At the HSE level, SrAu$_{2}$(SO$_{4}$)$_{4}$ in Fddd, No. 70 shows a calculated least direct gap of 3.55 eV, a calculated band gap with spin-orbit coupling of 3.58 eV and a calculated least direct gap with spin-orbit coupling of 3.63 eV.

At the r²SCAN level, PdAgAl$_{2}$ in P4/mmm, No. 123 shows an absorption of a small sphere in water (400 to 700 nm) of 16 μm²/μm³ and an absorption of a small sphere in water (700 to 1350 nm) of 7.8 μm²/μm³.

At the r²SCAN level, Ra$_{2}$ThO$_{4}$ in Pbam, No. 55 shows a nearest neighbours (Th–O) of 2.28 Å and a nearest neighbours (Ra–O) of 2.77 Å.

At the r²SCAN+rVV10 level, RbPu$_{2}$Br$_{7}$ in Cmmm, No. 65 shows a formation energy of -1.90 eV per atom.